DFT results

crystal; space group; system; method; result
ZrTiGe₄; #22; 1 + 1 superlattice; mBEEF; density of states within about 0.4 eV of the Fermi level 0.361 states/eV per atom
La4Ag3Sn; I4/mmm; Al substituting for Sn, 1 in 4; HSE06; density of states within about 0.4 eV of the Fermi level 0.812 states/eV per atom
Cr₉Ru₄; #166; Pt_Ru (16-fold site), 1 in 16; HISS; density of states within about 0.4 eV of the Fermi level 0.467 states/eV per atom
Mg₄Ta₂Pd₃Pt₃; #123; -; rev-vdW-DF2; density of states within about 0.4 eV of the Fermi level 0.454 states/eV per atom
Y6InTe5; C2/m; neutral Te vacancy (site 1 of 3), 36-atom cell; HSE06; density of states within about 0.4 eV of the Fermi level 0.373 states/eV per atom
Ni₇Au₂; #162; V_Ni× (next to 6 Au and 6 Ni), 27-atom cell; r2SCAN; "density of states within about 0.4 eV of the Fermi level 1.079 states/eV per atom; spin polarisation near the Fermi level -69.98 %; largest spin moment on one atom 0.876 μB"
Ta2Ir5RuGe4; I4/mmm; +1.6% biaxial strain in the (001) plane; HSE06; "density of states within about 0.4 eV of the Fermi level 0.333 states/eV per atom; mean in-plane stress, positive in tension 7.037 GPa"
Hf₆Co₄SiGe₅; #8; -; r2SCAN; "density of states within about 0.4 eV of the Fermi level 0.584 states/eV per atom; energy of mixing from Hf3Co2Si3 and Hf3Co2Ge3 in the Cmcm structure -10.27 meV/atom"